Computed values

Pb3ScF9 (No. 148)
functional: a learned potential, harmonic, at constant volume, on a structure that the potential relaxed and DFT didn't
harmonic vibrational heat capacity at T = 298 K using a machine-learning force field (MLFF): 291 J/(mol K)

Li2FeSiO4 (P21)
functional: a learned potential, harmonic, at constant volume, on a structure that the potential relaxed and DFT didn't
harmonic vibrational heat capacity at T = 298 K using a machine-learning force field (MLFF): 136.8 J/(mol K)

HgTlSi5As3 (No. 156)
functional: a learned potential, harmonic, at constant volume, on a structure that the potential relaxed and DFT didn't
harmonic vibrational heat capacity at T = 298 K using a machine-learning force field (MLFF): 219 J/(mol K)

Ag2GaTe2Br (No. 119), element: Ag
functional: a learned potential, harmonic, at constant volume, on a structure that the potential relaxed and DFT didn't
harmonic vibrational heat capacity at T = 298 K using a machine-learning force field (MLFF): 145.2 J/(mol K)

LaPtSi (No. 109)
functional: PET-MAD, harmonic, at constant volume, on a structure that the potential relaxed and DFT didn't
harmonic vibrational heat capacity at T = 298 K using a machine-learning force field (MLFF): 71.4 J/(mol K)

Ta5NiH4 (No. 115), element: H
functional: a learned potential, harmonic, at constant volume, on a structure that the potential relaxed and DFT didn't
harmonic vibrational heat capacity at T = 298 K using a machine-learning force field (MLFF): 151 J/(mol K)

Ca2SiO4 (No. 14)
functional: a learned potential, harmonic, at constant volume, on a structure that the potential relaxed and DFT didn't
harmonic vibrational heat capacity at T = 298 K using a machine-learning force field (MLFF): 125.3 J/(mol K)
measured: Ca2SiO4 (γ, Pnma): heat capacity = 126.8 J/(mol K) (298.15 K)

LaRu2Ge2 (No. 139), element: Ge
functional: a learned potential, harmonic, at constant volume, on a structure that the potential relaxed and DFT didn't
harmonic vibrational heat capacity at T = 298 K using a machine-learning force field (MLFF): 116.5 J/(mol K)